Simulation summary

* Ca2Ga2SeS4 in P-3m1, temperature: 300, mass of: Se, mass: 32.1: Boltzmann equation in r2SCAN+rVV10, with Se's mass set to 32.1 share of κ_lat due to interband phonon tunnelling at 300 K (r2SCAN, Boltzmann equation, mass substitution on one element) 2.48 %, four-phonon contribution to the total scattering rate of heat-carrying phonons at 300 K with one element's mass modified (BTE, r2SCAN) 7.2 %, phonon MFP at 50% κ_L accumulation at 300 K from the r2SCAN BTE with the atomic mass of one element modified 37.3 nm, κ_L along a at 300 K (BTE, r2SCAN, one element's mass modified) 11.13 W/(m K), b-axis lattice thermal conductivity at 300 K (BTE, r2SCAN) with the atomic mass of one element changed 11.13 W/(m K), lattice thermal conductivity along the c axis at 300 K (BTE, r2SCAN, one element's mass modified) 1.76 W/(m K)
* Cu2SiO3 in Cmc21, temperature: 300, mass of: Si, mass: 72.6: Boltzmann equation in r2SCAN, with Si's mass set to 72.6 share of κ_lat due to interband phonon tunnelling at 300 K (r2SCAN, Boltzmann equation, mass substitution on one element) 9.97 %, four-phonon contribution to the total scattering rate of heat-carrying phonons at 300 K with one element's mass modified (BTE, r2SCAN) 20.6 %, phonon MFP at 50% κ_L accumulation at 300 K from the r2SCAN BTE with the atomic mass of one element modified 6.6 nm, κ_L along a at 300 K (BTE, r2SCAN, one element's mass modified) 4.72 W/(m K), b-axis lattice thermal conductivity at 300 K (BTE, r2SCAN) with the atomic mass of one element changed 2.69 W/(m K), lattice thermal conductivity along the c axis at 300 K (BTE, r2SCAN, one element's mass modified) 2.99 W/(m K)